Simulation summary

When Rb2MgUTe4 (P2/m) is calculated with r²SCAN+rVV10, the spin polarisation of current is 100 %. When CoNi2AgN (P4/mmm) is calculated with DFT (r2SCAN), the spin polarisation of current is 7 %. We ran DFT (r2SCAN) on KY2Ti2O5S2 (P4/mmm) and found that its spin polarisation of current is 100 %. When NbV2Se2S4 (P3m1) is calculated with r²SCAN+rVV10, the spin polarisation of current is 10 %. When Am4O3Br4 (Pmm2) is calculated with r²SCAN+rVV10, the spin polarisation of current is 100 %.